1. ordered Hf$_{0.25}$Ti$_{0.75}$N (#221): DFT-r2SCAN Raman scattering efficiency S of the strongest mode 0 ×10⁻⁹ per cm per sr, combined scattering efficiency of all Raman-active modes 0 ×10⁻⁹ per cm per sr
2. PtCu$_{7}$ (#225): DFT-r2SCAN Raman scattering efficiency S of the strongest mode 0 ×10⁻⁹ per cm per sr, combined scattering efficiency of all Raman-active modes 0 ×10⁻⁹ per cm per sr
3. Cu3Au-type MnPt$_{3}$: DFT-r2SCAN Raman scattering efficiency S of the strongest mode 0 ×10⁻⁹ per cm per sr, combined scattering efficiency of all Raman-active modes 0 ×10⁻⁹ per cm per sr
4. LaCuO$_{3}$ (#221): DFT-r2SCAN Raman scattering efficiency S of the strongest mode 0 ×10⁻⁹ per cm per sr, combined scattering efficiency of all Raman-active modes 0 ×10⁻⁹ per cm per sr
5. cubic BaVO$_{3}$: r2SCAN+U Raman scattering efficiency S of the strongest mode 0 ×10⁻⁹ per cm per sr, combined scattering efficiency of all Raman-active modes 0 ×10⁻⁹ per cm per sr